Simulation summary

Formula & Space group & Case & Method & Remark & Result \\
\hline
Ni3Zn22 & C2/m & - & r²SCAN & - & E_hull 0.0 meV atom⁻¹; cohesive energy of the solid 1.99 eV atom⁻¹; density of states at the Fermi level 0.16 per eV per atom; band-structure Sommerfeld coefficient γ_band 9.5 mJ/(mol K²); crystal density 7.89 g/cm³ \\
amorphous Zr74Ir26 & - & - & r²SCAN & a learned potential made the glass & density of states at the Fermi level 0.95 per eV per atom; γ_band 2.6 ×10⁻⁴ k_B/K per atom \\
Ag3Sn:Zn,Al (9 Zn_Ag per 18 Ag sites, 3 Al_Sn per 6 Sn sites) & - & - & r²SCAN & it fails the test of stability & ΔV/V on formation from the elements -0.421 %; enthalpy of formation from the elements 0.0489 eV/atom; energy above competing phases 0.077 eV/atom \\
Mn6SbO12 & R-3, No. 148 & - & r2SCAN+U & - & phonon entropy at 50 K 15 J/(mol K); phonon entropy at 100 K 70 J/(mol K); phonon entropy at 200 K 213 J/(mol K); phonon entropy at 298 K 342 J/(mol K); phonon entropy at 600 K 627 J/(mol K); phonon entropy at 1000 K 859 J/(mol K) \\
CoPt3 & - & (111)-oriented film, about 11 Å thick, with Ti for the outermost Co & PBEsol+DMFT & - & Sommerfeld coefficient γ 40.28 mJ/(mol K²) \\
Hf2Co2Ni5 & C2/m, No. 12 & - & r²SCAN & - & E_hull 43 meV atom⁻¹; cohesive energy of the solid 5.41 eV atom⁻¹; density of states at the Fermi level 0.64 per eV per atom; band-structure Sommerfeld coefficient γ_band 13.68 mJ/(mol K²); crystal density 11.28 g/cm³; SOC-corrected formation energy -0.368 eV atom⁻¹ \\
B14Ti63W23 glass & - & - & r²SCAN & a learned potential made the glass; some cells are partly ordered & vibrational entropy at 300 K 3.46 k_B per atom; zero-point energy per atom 42.2 meV atom⁻¹ \\
Mg3Ga11 & Immm, No. 71 & - & r²SCAN & - & E_hull 87 meV atom⁻¹; cohesive energy of the solid 2.61 eV atom⁻¹; density of states at the Fermi level 0.33 per eV per atom; band-structure Sommerfeld coefficient γ_band 10.9 mJ/(mol K²); crystal density 5.41 g/cm³ \\